Simulation summary

Within r²SCAN, TiAlO3 (Pnma, orthorhombic) is found to have a unit cell volume (20 atoms) of 179.0 Å³.
Sc6B2TlSn (Fm-3m, cubic) was studied in DFT-LDA, where its unit cell volume equals 760.1 Å³ and its number of atoms in the cell equals 40.
La2Cu3Al (P63/mmc, hexagonal) was studied in PET-OMat-S (machine-learned potential), where its unit cell volume equals 235.8 Å³ and its number of formula units Z equals 2.
Within r²SCAN, β-BaZn2As2 (I4/mmm) is found to have a unit cell volume of 230.6 Å³ and a number of formula units Z of 2.
CaNi2As2 (I4/mmm) was studied in vdW-DF, where its unit cell volume (10 atoms) equals 180.0 Å³.
Cu3Pt9Al4 (Amm2, orthorhombic) was studied in EAM (force field) (remark: doubtful: it relaxed to a cell whose proportions differ from the given one's by over 8%), where its unit cell volume equals 455.8 Å³ and its number of atoms in the cell equals 32.
Within DFT-LDA, SiGeS4 (I41/a, tetragonal) is found to have a unit cell volume of 489.6 Å³, a number of formula units Z of 4 and a volume per atom of 20.40 Å³.
Within r²SCAN, LaPtGeSi (Cmcm) is found to have a unit cell volume (Z = 4) of 325.8 Å³.
half-Heusler YNiSb was studied in GGA-PBE, where its unit cell volume equals 257.7 Å³ and its number of formula units Z equals 4.
Within PET-OMat-S (machine-learned potential), SnHg5S3TeSe2 (Cm, monoclinic) is found to have a unit cell volume (Z = 2) of 640.0 Å³.
HfNbW2Si2 (Amm2, orthorhombic) was studied in HSE, where its unit cell volume equals 192.0 Å³ and its number of formula units Z equals 2.
AlMo (Cmmm, orthorhombic) was studied in GGA-PBE, where its unit cell volume (Z = 6) equals 190.7 Å³.
ZnPb3 (P63/mmc, hexagonal) was studied in MS2, where its unit cell volume (8 atoms) equals 211.2 Å³.
TaNbCo4B4 (Cmmm, orthorhombic) was studied in r2SCAN-L, where its unit cell volume equals 191.7 Å³ and its number of atoms in the cell equals 20.
Within DFT-LDA, LiCd7 (P-6m2) is found to have a unit cell volume (8 atoms) of 152.0 Å³.
Within GGA-PBEsol, KBaTi2O6 (Pmm2, orthorhombic) is found to have a unit cell volume of 123.5 Å³, a number of atoms in the cell of 10 and a volume per atom of 12.35 Å³.